Calculated properties

Cs2SbF5 (space group Cmcm, #63) / r2SCAN shifted to the HSE06 gap / refractive index at 589 nm (along a) 1.63 / refractive index at 589 nm (along b) 1.57 / refractive index at 589 nm (along c) 1.62
TiV2O6 (space group Cm, #8) / r2SCAN+U and HSE06 / elastic constant (C11) 208 GPa / elastic constant (C12) 90.5 GPa / elastic constant (C13) 99.5 GPa / elastic constant (C22) 357 GPa / elastic constant (C23) 108 GPa / elastic constant (C33) 308 GPa
KCuCl2 (space group R-3m) / PET-OMAD-S (machine-learned potential) / volume 35.1 Å³ per atom
perovskite SmTiO3 / r2SCAN+U / rms displacement along one axis at 0 K (Sm) 0.032 Å / rms displacement along one axis at 0 K (Ti) 0.037 Å / rms displacement along one axis at 0 K (O) 0.056 Å
InV(PO4)2 (space group C2/m, #12) / DFT-HSE06 / calculated band gap 3.46 eV
Cs2S3 (space group Cmc21, #36), hole-type charge carriers / HSE06 with spin–orbit coupling (remark: The holes are so heavy that they may hop rather than move in bands, which the calculation assumes) / highest power factor over relaxation time (300 K) 5.8 ×10¹⁰ W/(m K² s) / highest power factor over relaxation time (600 K) 5.6 ×10¹⁰ W/(m K² s) / highest power factor over relaxation time (900 K) 4.5 ×10¹⁰ W/(m K² s)
Li2TlAlSe4 (space group I-4, #82), -2% biaxial strain in the (001) plane / DFT-HSE06 / calculated band gap 2.34 eV
Zn3In2Se6 (space group R3, #146), In-site vacancy, site 3a at 0 0 0.5, in the growth that favours it most / r2SCAN+rVV10 with HSE06 band edges (remark: further charges may be stable) / formation energy with Fermi level at valence band top (charge -3) 5.72 eV
anti-CdI2-type Ti2O (space group P-3m1, #164) / GFN1-xTB (tight binding) / volume 12.6 Å³ per atom
CaSn2O3 (space group Pnma, #62) / r2SCAN+rVV10 (remark: without LO-TO splitting) / highest zone-center phonon 661 cm⁻¹
ramsdellite TiO2 (space group Pnma), at 10 GPa / rigid-ion Morse (force field) / lowest optical phonon at the zone centre (negative if imaginary) 81.86 cm⁻¹
BaAs2O6 (space group C2/c, #15) / DFT-r2SCAN / elastic constant (C11) 115 GPa / elastic constant (C12) 46.5 GPa / elastic constant (C13) 45.3 GPa / elastic constant (C22) 148 GPa / elastic constant (C23) 37.8 GPa / elastic constant (C33) 129 GPa
TiMoTeSeS2 (space group P-3m1, #164), temperature: 300, bands: hse06 / Boltzmann transport with scattering in proportion to the density of states (r2SCAN's bands fitted to HSE06's, with spin-orbit coupling) / Seebeck coefficient without doping at 300 K, with scattering in proportion to the density of states -7 μV/K
ScInGaN3 (space group P3m1, #156), at 6 GPa / DFT-r2SCAN (remark: without LO-TO splitting) / highest zone-center phonon 659 cm⁻¹
MnCuGa (space group P63/mmc, #194), +0.8% biaxial strain in the (11-20) plane / HSEsol / magnetic moment 1.31 μB per atom
C6H8O2N3Cl (space group P21/c) / GW (G0W0@r2SCAN) / calculated band gap 6.07 eV
CuPd(110) on HfSiO4(101) (zircon structure) / r2SCAN+rVV10 (remark: this method failed a lab check: a work of adhesion's change between two substrates) / work of separation 1.34 J/m² / work of adhesion (at most twice the metal's surface energy) 1.34 J/m² / contact angle 108 degrees
Sr2FeCrSe6 (space group Fm-3m) / DFT (LDA) (remark: doubtful: it includes the strain energy of another functional's geometry) / formation energy -0.76 eV per atom
Ba2YMoO6 (space group I4/mmm) / r2SCAN+U / hole mass (in the ab plane) 4.7 m_e / hole mass (along c) 34 m_e
Ca2Mn(AsO4)2·2H2O (space group P-1) / DFT-HSE06 / calculated band gap 4.25 eV
Sn in place of Si at the interface of C54-TiSi2(311) on Si(111), 1.3×10¹⁴ per cm² / DFT-r2SCAN (remark: an idealized interface; this method failed its lab check) / electron barrier 0.25 eV / hole barrier 0.53 eV
Mn4Fe5 (space group I4/mmm) / DFT-r2SCAN / magnetic moment 0.33 μB per atom
PdSn(BO3)2 (space group P-1, #2) / DFT-r2SCAN / elastic constant (C44) 56.1 GPa / elastic constant (C55) 79.5 GPa / elastic constant (C66) 102 GPa / elastic constant (C14) -32.6 GPa / elastic constant (C15) 4.9 GPa / elastic constant (C16) 32.5 GPa
Rh5SnGe (space group P4/mmm) / DFT-r2SCAN / states at the Fermi level per eV per atom of its element (Rh 4d) 0.91 / states at the Fermi level per eV per atom of its element (Sn 5s) 0.13 / states at the Fermi level per eV per atom of its element (Sn 5p) 0.15 / states at the Fermi level per eV per atom of its element (Ge 4s) 0.017 / states at the Fermi level per eV per atom of its element (Ge 4p) 0.28